CaHf$_2$Ir$_3$ in P$\bar{3}$m1, #164 was studied in r2SCAN, where its magnetization M equals 0.00 μB per atom.

Co$_8$Ni$_{15}$B$_6$ in Fm$\bar{3}$m, #225 was studied in r2SCAN, where its magnetization M equals 0.57 μB per atom.